Simulation summary

compound  space group  method  result
orthorhombic Ga₈Cu₂Co₃  Cmmm, #65  DFT-r2SCAN  hull distance 62 meV atom⁻¹; cohesive energy Ec 3.57 eV atom⁻¹; N(EF) 0.35 per eV per atom; bare linear specific-heat coefficient γb 10.7 mJ/(mol K²); volumetric mass density 7.79 g cm⁻³
trigonal Ga₂BaH₂  P3̄m1, #164  DFT-r2SCAN  hull distance 0.0 meV atom⁻¹; cohesive energy Ec 3.03 eV atom⁻¹; N(EF) 0.04 per eV per atom; bare linear specific-heat coefficient γb 0.45 mJ/(mol K²); volumetric mass density 5.29 g cm⁻³
orthorhombic RuTa₂Sc  Immm, #71  DFT-r2SCAN  hull distance 87 meV atom⁻¹; cohesive energy Ec 6.83 eV atom⁻¹; N(EF) 0.70 per eV per atom; bare linear specific-heat coefficient γb 6.56 mJ/(mol K²); volumetric mass density 12.12 g cm⁻³; formation energy per atom including spin-orbit coupling -0.275 eV atom⁻¹
tetragonal PdMoZr₂  P4/mmm, #123  DFT-r2SCAN  hull distance 66 meV atom⁻¹; cohesive energy Ec 5.62 eV atom⁻¹; N(EF) 0.82 per eV per atom; bare linear specific-heat coefficient γb 7.68 mJ/(mol K²); volumetric mass density 8.68 g cm⁻³
tetragonal In₂SrBa₂  P4/mbm, #127  DFT-r2SCAN  hull distance 60 meV atom⁻¹; cohesive energy Ec 2.57 eV atom⁻¹; N(EF) 0.87 per eV per atom; bare linear specific-heat coefficient γb 10.20 mJ/(mol K²); volumetric mass density 4.51 g cm⁻³
monoclinic KAc₂IrO₈  P2/m, #10  DFT-r2SCAN  hull distance 67 meV atom⁻¹; cohesive energy Ec 5.18 eV atom⁻¹; N(EF) 0.26 per eV per atom; bare linear specific-heat coefficient γb 7.3 mJ/(mol K²); volumetric mass density 7.71 g cm⁻³; formation energy per atom including spin-orbit coupling -2.036 eV atom⁻¹
tetragonal Ti₂Y₂KO₅S₂  P4/mmm, #123  DFT-r2SCAN  hull distance 47 meV atom⁻¹; cohesive energy Ec 6.24 eV atom⁻¹; N(EF) 0.21 per eV per atom; bare linear specific-heat coefficient γb 5.9 mJ/(mol K²); volumetric mass density 3.72 g cm⁻³
hexagonal HfBaSe₃  P6₃/mmc, #194  r2SCAN+rVV10  hull distance 61 meV atom⁻¹; cohesive energy Ec 5.29 eV atom⁻¹; N(EF) 0.016 per eV per atom; bare linear specific-heat coefficient γb 0.20 mJ/(mol K²); volumetric mass density 6.55 g cm⁻³; formation energy per atom including spin-orbit coupling -1.881 eV atom⁻¹
AuZnAl  F-43m  DFT-r2SCAN  hull distance 36 meV atom⁻¹; cohesive energy Ec 3.14 eV atom⁻¹; N(EF) 0.33 per eV per atom; bare linear specific-heat coefficient γb 2.34 mJ/(mol K²); volumetric mass density 8.85 g cm⁻³; formation energy per atom including spin-orbit coupling -0.341 eV atom⁻¹
orthorhombic Pd₅Mn₂Ge  Pbam, #55  DFT-r2SCAN  hull distance 0.0 meV atom⁻¹; cohesive energy Ec 4.37 eV atom⁻¹; N(EF) 0.21 per eV per atom; bare linear specific-heat coefficient γb 3.92 mJ/(mol K²); volumetric mass density 10.01 g cm⁻³
monoclinic Ti₂MnF₉  C2/m, #12  r2SCAN+U  hull distance 30 meV atom⁻¹; N(EF) 0.16 per eV per atom; bare linear specific-heat coefficient γb 4.4 mJ/(mol K²); volumetric mass density 2.87 g cm⁻³
rhombohedral Cr₃W₂Ge  R3̄m, #166  DFT-r2SCAN  hull distance 152 meV atom⁻¹; cohesive energy Ec 4.90 eV atom⁻¹; N(EF) 0.79 per eV per atom; bare linear specific-heat coefficient γb 11.22 mJ/(mol K²); volumetric mass density 12.47 g cm⁻³; formation energy per atom including spin-orbit coupling 0.154 eV atom⁻¹